{"compound": "GaSeS", "space_group": "P-1", "method": "HSE06+D3", "remark": "doubtful", "unit-cell volume (Z = 2) [Å³]": 139.8, "volume per atom [Å³]": 23.31}
{"compound": "HfTi3AlN3", "space_group": "P-3m1", "method": "LDA", "unit-cell volume [Å³]": 182.5, "number of formula units Z": 2}
{"compound": "CuMg2GaTe4", "space_group": "I-42m", "method": "r²SCAN", "unit-cell volume [Å³]": 487.5, "number of formula units Z": 2}
{"compound": "Rb2CeCu3F12", "space_group": "Cm", "method": "r²SCAN", "unit-cell volume (Z = 2) [Å³]": 578.9}
{"compound": "Ca3HgMo4O16", "space_group": "P-4", "method": "r2SCAN+rVV10", "unit-cell volume [Å³]": 306.2, "number of atoms in the cell": 24}
{"compound": "CsCdSb", "space_group": "P6_3/mmc", "method": "r2SCAN+rVV10", "unit-cell volume [Å³]": 238.1, "number of formula units Z": 2}
{"compound": "LiCu3ZrTe4", "space_group": "P-43m", "method": "PET-MAD-S 1.6 (machine-learned potential)", "unit-cell volume (9 atoms) [Å³]": 236.0}
{"compound": "Sn3C2", "space_group": "I-4m2", "method": "GGA-PBEsol", "unit-cell volume [Å³]": 363.7, "number of atoms in the cell": 20, "volume per atom [Å³]": 18.18}
{"compound": "Nb2HTe4", "space_group": "R3m", "method": "r²SCAN", "unit-cell volume (hexagonal axes) [Å³]": 522.3, "number of formula units Z": 3}
{"compound": "Mg4ZnSTe3Se", "space_group": "P1", "method": "r2SCAN+rVV10", "unit-cell volume [Å³]": 284.3, "number of formula units Z": 1, "volume per atom [Å³]": 28.43}
{"compound": "AgInTe2", "space_group": "Fdd2", "method": "r²SCAN", "unit-cell volume (32 atoms) [Å³]": 1090}
{"compound": "RbFeSnO4", "space_group": "P31c", "method": "PBE+U", "unit-cell volume [Å³]": 281.8, "number of atoms in the cell": 14}